First-principles data

With r2SCAN with spin-orbit coupling, self-consistent, we obtain for trigonal Mn₁₁Pb₂As₆ (space group P3̄m1) a self-consistent anisotropy constant K in r2SCAN of 10.07 MJ/m³ and a self-consistent anisotropy energy per magnetic atom in r2SCAN of 2.081 meV. Calculations on gamma′-Fe₄N (space group Pm3̄m) with the calculation of magnetocrystalline anisotropy (cubic symmetry alone, to second order) yield a self-consistent anisotropy constant K in r2SCAN of 0.00 MJ/m³, a self-consistent anisotropy energy per magnetic atom in r2SCAN of 0.000 meV, a self-consistent anisotropy field in r2SCAN of 0.0 T, a self-consistent bound on the energy product in r2SCAN of 0 kJ/m³ and a self-consistent magnetic hardness κ in r2SCAN of 0.00.